* SrGeS2 in Pm: DFT-PBEsol (remark: doubtful) direction-averaged optical dielectric constant 10.10, long-wavelength index of refraction (isotropic average) 3.179
* triclinic LiC2HO2 in P-1: r2SCAN+D3(BJ) direction-averaged optical dielectric constant 2.656, long-wavelength index of refraction (isotropic average) 1.630